Compound & Symmetry & Method & Result \\
\hline
tetragonal Mn2FeRu & I4/mmm, tetragonal & r²SCAN & convex hull distance ΔE_hull 76 meV atom⁻¹; crystal binding energy relative to isolated atoms 4.38 eV/atom; total density of states (TDOS) at E_F 0.81 per eV per atom; band-structure Sommerfeld coefficient γ_band 7.64 mJ/(mol K²); theoretical density 8.50 g/cm3 \\
cubic VMnFeSn & F-43m, cubic & PBEsol+DMFT & electronic heat capacity coefficient 2.020 mJ/(mol K²) \\